DFT results

Formula, Symmetry, Case, Theory, Remark, Result
FeSbAs, P2/m, -, r2SCAN meta-GGA, -, mass per unit volume 7.48 g cm⁻³; energy relative to competing phases 133 meV per atom; E_coh per atom 3.30 eV atom⁻¹; density of states at the Fermi level 0.30 per eV per atom
CaB2C2, I4/mcm, carriers: electrons, "a calculation of masses (PBEsol's bands fitted to HSE06's, without spin-orbit coupling)", -, "HSE06 conduction-band effective mass in the light-mass direction 0.51 m0; m_e* (HSE06, heaviest direction) 0.60 m0; electron density-of-states effective mass (HSE06) 1.03 m0; assured HSE06 electron DOS effective mass 1.03 m0; HSE06 Fermi surface complexity factor for electrons 2.5; assured n-type complexity factor calculated with the HSE06 hybrid functional 2.5"
"MoS2 containing 10^19 Nb atoms/cm³, grown at 700 °C and anion richness 0 (0 = anion-poor, 1 = anion-rich)", -, -, VASP (PBEsol with hybrid band edges), -, log10 hole carrier concentration (cm-3) 17.83; dopant supersaturation -0.0843 eV
HgPbF4, P4/mmm, temperature: 300, "self-consistent phonons (a learned potential corrected by r2SCAN, on DFT's structure as the potential relaxed it when warm)", -, "SCPH lowest static phonon frequency of the superlattice at room temperature with an interatomic potential corrected to the r2SCAN level -73 1/cm; SCPH static frequency of the lowest cell-doubling phonon at room temperature with an r2SCAN-corrected MLIP -73 1/cm; static-limit frequency of the softest q = 0 optical phonon at room temperature from SCPH with a machine-learned force field corrected to r²SCAN 64 1/cm; static ω of the lowest optical phonon at Γ (if polar, T = 300 K, SCPH, r²SCAN-corrected ML potential) 64 1/cm; anharmonicity measure σ^A at room temperature (SCPH, structure relaxed with an r2SCAN-corrected MLIP) 0.48"
NbGa2SbO8, P2, -, r2SCAN meta-GGA, -, CBM effective mass 0.71 m0
Co2MnV, Fm-3m, -, r2SCAN meta-GGA, -, magnetization M 1.5 μ_B/atom
Mo3MgSc2, P6_3/mmc, -, DFT (PBE), -, mass per unit volume 5.91 g cm⁻³; energy relative to competing phases 119 meV per atom; E_coh per atom 4.68 eV atom⁻¹; density of states at the Fermi level 1.24 per eV per atom
PdTeBr8, C2/m, -, HSE06 hybrid DFT, -, calculated band-gap energy 1.4 eV
BaZnBr4, P-421c, -, "PBEsol, quasi-harmonic to first order", -, average linear thermal expansion coefficient at room temperature (PBEsol) 32.6 ×10⁻⁶ K⁻¹; thermodynamic Gruneisen parameter γ_th from PBEsol at room temperature 0.86
Pb2BO3F, P6_3/m, -, r2SCAN meta-GGA, without LO-TO splitting, top zone-centre optical mode 1344 1/cm
2H-NbS2, -, "2D sheet, 2-layer", r2SCAN+D3(BJ), -, cleaving energy 0.5 J m⁻²
BaH2B2O5, P1, -, r2SCAN meta-GGA, -, magnetization M 0.0 μ_B/atom